Simulation summary

crystal & symmetry & system & method & result \\
\hline
hexagonal Mg$_3$Ir intermetallic & P6$_3$cm, hexagonal & 193Ir Mössbauer spectrum & DFT-r2SCAN & chemical isomer shift of Ir relative to iridium metal 1.14 mm/s \\
AgIrS2 & R-3m & 193Ir Mössbauer spectrum & DFT-r2SCAN & chemical isomer shift of Ir relative to iridium metal -0.48 mm/s \\
cubic YMgRhIr intermetallic & F$\bar{4}$3m, cubic & 193Ir Mössbauer spectrum & DFT-r2SCAN & chemical isomer shift of Ir relative to iridium metal 0.52 mm/s; quadrupolar splitting for Ir 0.00 mm/s \\
tetragonal LaRh$_4$Ir$_2$ intermetallic & I4/mmm, tetragonal & 193Ir Mössbauer spectrum & DFT-r2SCAN & chemical isomer shift of Ir relative to iridium metal 0.93 mm/s \\